Computed values

ZrRu2 on diamond(111) by DFT-r2SCAN -> interfacial energy 2.96 J/m²
YZn (111) [Pm$\bar{3}$m] on a ScAl$_3$ (111) [Pm$\bar{3}$m] substrate by r²SCAN+rVV10 -> work of separation W$_{sep}$ 2.37 J/m², smallest cross-interface atomic separation 2.61 Å, contact potential difference V$_{CPD}$ -0.556 eV
RbEuPSe4 (P21/m) by r²SCAN+rVV10 -> nearest-neighbour bond length d(P–Se) 2.20 Å, nearest-neighbour bond length d(Eu–Se) 3.07 Å, nearest-neighbour bond length d(Rb–Se) 3.50 Å
cubic MnZn (Fd$\bar{3}$m, no. 227) by DFT-r2SCAN -> shear modulus G 38 GPa, elastic modulus (E) 100 GPa